Calculated properties

formula	space group	functional	heat capacity at constant pressure at 300 K by PBEsol [J/(mol K)]
fluorite-type ScH2	Fm-3m	PBEsol, quasi-harmonic to first order, at constant pressure	31.5
N2 O1 U2 Yb1	#139	PBEsol, quasi-harmonic to first order, at constant pressure, with the electrons' part, if any	136.8
MnP-type PdGe	Pnma	PBEsol, quasi-harmonic to first order, at constant pressure	49.0
Cd5 Lu1 Ni1	#63	PBEsol, quasi-harmonic to first order, at constant pressure, with the electrons' part, if any	178.5
P1 Sb3 Zr5	#193	PBEsol, quasi-harmonic to first order, at constant pressure, with the electrons' part, if any	218.7
Ba2 O6 Sr1 W1	#12	PBEsol, quasi-harmonic to first order, at constant pressure, with the electrons' part, if any	210
YRu2P2	I4/mmm	PBEsol, quasi-harmonic to first order, at constant pressure, with the electrons' part, if any	113.5
Hf3BN	R-3m	PBEsol, quasi-harmonic to first order, at constant pressure	105.0
Ge5 Rh9 Y4	#166	PBEsol, quasi-harmonic to first order, at constant pressure, with the electrons' part, if any	437
Ga1 Pt2 Si1 U1	#129	PBEsol, quasi-harmonic to first order, at constant pressure, with the electrons' part, if any	126.5
B2 Ge1 Mg2 Rh5	#127	PBEsol, quasi-harmonic to first order, at constant pressure, with the electrons' part, if any	222
I1 Ni2 Th2	#194	PBEsol, quasi-harmonic to first order, at constant pressure	125.5